Calculated properties

When interstitial Be in CdBeTe2 (I-42d) is calculated with r2SCAN+rVV10 with HSE06 band edges (remark: further charges may be stable), the transition level above valence band (+2/0) is 1.45 eV, the transition level below conduction band (+2/0) is 1.28 eV, the transition level above valence band (0/-1) is 2.17 eV, the transition level below conduction band (0/-1) is 0.56 eV, the transition level above valence band (-1/-2) is 2.47 eV and the transition level below conduction band (-1/-2) is 0.26 eV.
When NiFe2V (P4/mmm) is calculated with PBEsol, the current weighted mean free path at 300 K is 10 nm and the currents spin polarisation towards the majority is -4 %.
We ran r2SCAN on Zr6CN (P-31c) and found that its field gradient Vzz (Zr) is -12.8 ×10²¹ V/m², its field gradient's asymmetry (Zr) is 0.29, its quadrupole coupling size (Zr) is 54.3 MHz, its highest NQR line (Zr) is 16.0 MHz, its field gradient Vzz (C) is -0.09 ×10²¹ V/m² and its field gradient's asymmetry (C) is 0.00.
We ran the study of adsorption in HSE06+D4 (starting from r2SCAN's structures) on the Hg2Ru6Ta11 (010) surface (Cmmm) and found that its adsorption energy of O by HSE06+D4 is 2.35 eV.
When Bi3TeO9B (P6_3) (at 300 K) is calculated with r2SCAN, the frequency below which heat is carried (50%) is 34 cm-1 and the frequency below which heat is carried (90%) is 100 cm-1.
When TiCuAg (I4mm) is calculated with PET-OMat-S (machine-learned potential), the volume is 15.4 Å³/atom.
When the Ca4GeSe5 (100) surface (I4) (top layer CaSe, then CaSe and CaSe, from the bulk band edges) is calculated with HSE06, the surface ionization energy is 4.73 eV.
When TiY2BaO6 (C2/m) is calculated with r2SCAN, the volume is 15.6 Å³/atom.
When a B substitutional on Si (B_Si) in Mg2Ca2GeSi (P4mm) (in the growth that favours it most) is calculated with r2SCAN with HSE06 band edges, the formation energy with Fermi level in mid gap is 1.68 eV.
When lanthanum aluminum zirconium oxynitride glass (Al/(La+Al+Zr) = 0.34, Zr/(La+Al+Zr) = 0.15, N/(N+O) = 0.16) is calculated with r2SCAN+rVV10 (remark: a learned potential made the glass; this method failed its lab check; its conductivities tend to be low), the Allen-Feldman thermal conductivity (600 K) is 0.852 W/(m K).
When BiAg3Se4 (C2/m) is calculated with r2SCAN (remark: without LO-TO splitting), the top optical phonon is 191 cm-1.
When Ga2GeAs (P-4m2) is calculated with r2SCAN, the net moment is 0.00 μB/atom.
When C4H2Ag2O4 (P2_1/c) is calculated with r2SCAN+rVV10, the energy above hull is 265 meV/atom, the cohesive energy is 4.96 eV/atom and the density is 4.26 g/cm³.
We ran r2SCAN on In5Pt2La4 (P2/m) and found that its electrons per atom (filled shells, In 5s) is 1.2, its band centre from the Fermi level (filled shells, In 5s) is -5.30 eV, its electrons per atom (filled shells, In 5p) is 1.9 and its band centre from the Fermi level (filled shells, In 5p) is -2.01 eV.
When Zr8C4O (P-4m2) is calculated with r2SCAN, the electrons per atom (filled shells, Zr 4d) is 2.8, the band centre from the Fermi level (filled shells, Zr 4d) is -2.39 eV, the electrons per atom (filled shells, C 2p) is 3.3, the band centre from the Fermi level (filled shells, C 2p) is -3.22 eV, the electrons per atom (filled shells, O 2p) is 4.9 and the band centre from the Fermi level (filled shells, O 2p) is -6.53 eV.
We ran r2SCAN+U+rVV10 on Co2K3Cl8 (P-1) and found that its net moment is 0.00 μB/atom.
We ran HSE06 on C7H5AgN4 (P2_1/c) and found that its calculated band gap is 4.22 eV.
When AlYO3 (R-3c) is calculated with r2SCAN, the lowest optical phonon at the zone centre (negative if imaginary) is 33.21 cm⁻¹.
We ran r2SCAN+rVV10 on Au2PoS (Cm) and found that its nearest neighbours (Au–S) is 2.34 Å and its nearest neighbours (Au–Po) is 2.69 Å.
When BaN6 (P2_1/m) is calculated with r2SCANh, the calculated least direct gap is 5.01 eV.
When CrCuAl2 (P4/mmm) is calculated with r2SCAN, the permittivity at 633 nm (ε1) is 2.0 and the permittivity at 633 nm (ε2) is 20.
When CaIr3Si2 (P6/mmm) is calculated with r2SCAN, the plasma frequency is 6.37 eV, the rms Fermi velocity is 8.62 ×10⁵ m/s, the resistivity times mean free path is 11.2 ×10⁻¹⁶ Ω m², the lowest plasma frequency is 3.52 eV, the highest plasma frequency is 9.84 eV and the resistivity times mean free path along best axis is 5.07 ×10⁻¹⁶ Ω m².
When Mg3Ni2Al (Fd-3m) is calculated with r2SCAN, the mean Bader basin volume (Mg) is 7.4 Å³, the mean Bader basin volume (Ni) is 30.4 Å³ and the mean Bader basin volume (Al) is 10.3 Å³.
When Co2CsAs2 (P-3m1) is calculated with r2SCAN, the volume is 22.6 Å³/atom.